Simulation summary

Q: What does LDA give for Pb2Ag6Ca (space group P4/mmm, No. 123) (remark: doubtful: the k-mesh, or the interpolation on it, may be too coarse)?
A: The near-Fermi-level density of states (DOS, window half-width ≈ 0.2 eV) is 0.351 states/eV per atom.

Task: estimate the r2SCAN+rVV10 with HSE06 band edges result for a zinc-site vacancy in ordered Mg0.75Zn0.25Te (space group P-43m, No. 215) (defect formation energy minimized over growth conditions).
Answer: defect formation energy at the valence band maximum (q = +2) 1.47 eV, defect formation energy at the valence band maximum (q = -1) 2.78 eV and defect formation energy at the valence band maximum (q = -2) 4.11 eV

Task: estimate the r2SCAN result for RaEuZr2O6 (space group P4/mmm).
Answer: calculated Eg 0.41 eV

Q: What does r2SCAN+rVV10 give for Ba2CuSnS5 (space group Cmc21)?
A: The shortest Cu–S distance is 2.23 Å, the shortest Sn–S distance is 2.47 Å and the shortest Ba–S distance is 3.06 Å.

Task: estimate the PBEsol result for SrVFeP2 (space group I-4m2).
Answer: formation enthalpy -0.85 eV atom⁻¹

Task: estimate the r2SCAN result for 2H-calcium digermanide.
Answer: principal EFG component Vzz at the Ca site 0.01 ×10²¹ V/m²

Q: What does PBEsol give for CsGeBiI6 (space group P312, No. 149)?
A: The average volume per atom is 49.2 Å³/atom.

Q: What does r2SCAN give for In3Cu2Sr (space group Cmcm, No. 63)?
A: The imaginary part of the dielectric constant due to interband transitions at 3 eV is 14 and the imaginary part of the dielectric constant due to interband transitions at 5 eV is 5.3.

Task: estimate the r2SCAN with HSE06's shift result for amorphous hafnium lanthanum zirconium oxide (Hf0.46La0.39Zr0.15O1.805) (remark: a learned potential made the glass).
Answer: calculated Eg (Tauc) 5.329 eV and refractive index n at λ = 633 nm 2.088

Q: What does r2SCAN+rVV10 shifted to the HSE06 gap give for C14H16O (space group P-1, No. 2)?
A: The E_onset (direct absorption, α = 1/μm) is 4.72 eV, the calculated absorption onset relative to the band gap is 0.36 eV, the E_onset (direct absorption, α = 10/μm) is 4.87 eV, the direct absorption coefficient at 589 nm is 0.00 per μm and the ideal solar cell efficiency η (thickness L = 0.5 μm, direct absorption) is 0.0 %.

Q: What does HSE06+D3 give for methane (space group C2/c, No. 15) (under an applied pressure of 8 GPa)?
A: The min. optical phonon freq. at Γ (imag. as negative) is 146.3 cm-1.

Q: What does HSE06+SOC give for K2GeAs2 (space group Ibam)?
A: The Seebeck coefficient S (undoped, DOS scattering, 900 K) is -164 μV K⁻¹.

Task: estimate the r2SCAN result for Sc5AuSb2 (space group Pbam).
Answer: worst-axis ρ0λ 39.4 ×10⁻¹⁶ Ω m² and current spin polarization -5 %

Task: estimate the r2SCAN with HSE06 band edges result for aluminum on the silicon site in ordered MgSiAs1.5P0.5 (space group C2, No. 5) (defect formation energy minimized over growth conditions).
Answer: formation energy for EF in the middle of the band gap 0.48 eV

Task: estimate the r2SCAN result for HgB12H12 (space group C2/c, No. 15).
Answer: energy above the ground-state hull 7 meV/atom, cohesive energy (E_coh) 4.22 eV atom⁻¹, volumetric mass density 2.31 g cm⁻³ and ΔEf with SOC -0.111 eV atom⁻¹

Task: estimate the r2SCAN result for PtLaO3 (space group Pbcm, No. 57).
Answer: arithmetic mean of the phonon frequencies 296 cm-1, Debye temperature from the mean lattice vibrational frequency 568 K, maximum phonon gap width Δω_max 61 cm-1, energy of zero-point lattice vibrations 55.0 meV/atom and cV(298 K) 0.267 kJ/(kg K)

Task: estimate the r2SCAN result for CrNbTi (space group Imma, No. 74).
Answer: number of 3d electrons per titanium atom in filled states 2.7, centre of gravity of the occupied Ti 3d states with respect to the Fermi energy -1.03 eV, number of 4d electrons per niobium atom in filled states 4.5, centre of gravity of the occupied Nb 4d states with respect to the Fermi energy -1.87 eV, number of 3d electrons per chromium atom in filled states 5.1 and centre of gravity of the occupied Cr 3d states with respect to the Fermi energy -1.80 eV

Q: What does r2SCAN give for Cr2SrRb2O8(01-12) (space group R-3m, No. 166) (O termination above Rb, from the bulk band edges)?
A: The surface EA is 3.74 eV.

Q: What does r2SCAN give for the 119Sn Mössbauer spectrum of Hf3Zr3FeSn2 (space group P-62m)?
A: The Sn Mössbauer isomer shift with respect to CaSnO3 or SnO2 is 1.70 mm/s, the QS(Sn) is -1.10 mm/s, the principal EFG component Vzz at the Sn site is 13.2 ×10²¹ V/m² and the tin electric field gradient (EFG) asymmetry parameter is 0.06.

Task: estimate the r2SCAN result for Al4RhCoIr (space group Amm2, No. 38) (+2% biaxial strain parallel to (001), zero out-of-plane strain).
Answer: mean nearest-neighbor separation 2.531 Å, minimum first-shell distance around Al 2.522 Å and distance from Al to its farthest first-shell neighbor 3.121 Å

Task: estimate the HSE06 result for manganese on the silicon site in amorphous Hf2Si2N2O5 (remark: this method missed its lab check in oxides; a learned potential made the glass).
Answer: σ of the vertical level E − EV over sites, q = 0 → -1 0.36 eV, σ of the vertical level E − EV over sites, q = -1 → -2 0.13 eV and σ of the vertical level E − EV over sites, q = -2 → -1 0.31 eV

Task: estimate the r2SCAN+U+rVV10 result for CuFeBr3Cl (space group P1).
Answer: principal EFG component Vzz at the Cl site 9.26 ×10²¹ V/m², chlorine electric field gradient (EFG) asymmetry parameter 0.98, magnitude of the Cl quadrupole coupling constant 18.3 MHz and highest ν_NQR(Cl) 10.5 MHz

Q: What does PBEsol give for SnBaLi2O4 (space group I-42m, No. 121)?
A: The modulus of rigidity (Hill average) is 31.54 GPa, the polycrystalline Young's modulus (Hill) is 82.96 GPa, the elastic stiffness coefficient c11 is 139.7 GPa, the elastic stiffness coefficient c12 is 54.52 GPa and the elastic stiffness coefficient c13 is 48.83 GPa.

Task: estimate the HSE06 result for Au2PtLa (space group I4/mmm, No. 139).
Answer: average volume per atom 20.6 Å³/atom

Q: What does r2SCAN+rVV10 give for NiAl(110) on HfO2(101) (tetragonal zirconia structure)?
A: The metal–substrate distance is 1.68 Å.

Task: estimate the r2SCAN result for erbium tantalate (space group P2/c, No. 13).
Answer: C44 62.7 GPa, C55 78.5 GPa, C66 76.9 GPa, C15 19.5 GPa, C25 -7.2 GPa and C35 14.4 GPa

Q: What does PBE0 give for Zn8Ge8Te8SO47 (space group P1, No. 1)?
A: The average volume per atom is 11.0 Å³/atom.

Task: estimate the PBEsol result for SnAlMn (space group P4/nmm, No. 129) (up-up-down-down magnetic structure).
Answer: magnetization M 0.00 μ_B/atom

Task: estimate the r2SCAN result for Co2FeW (space group P4/mmm, No. 123).
Answer: magnitude of the W spin magnetic moment with spin-orbit coupling 0.40 μB, magnitude of the Fe spin magnetic moment with spin-orbit coupling 2.20 μB, magnitude of the Co spin magnetic moment with spin-orbit coupling 0.25 μB and total ms (with SOC) 1.98 μB per formula unit

Task: estimate the PBEsol result for Si2GeC (space group P-4m2, No. 115).
Answer: average volume per atom 14.9 Å³/atom

Q: What does r2SCAN+rVV10 with HSE06 band edges give for a film of zirconium digermanide (021) on GST (0001) (remark: this method failed a lab check: a barrier's change between two metals on one substrate)?
A: The φBn is 0.0822 eV and the φBp is 0.251 eV.

Q: What does SevenNet-l3i5 (machine-learned potential) give for YAgOSe (space group R-3m)?
A: The average volume per atom is 19.1 Å³/atom.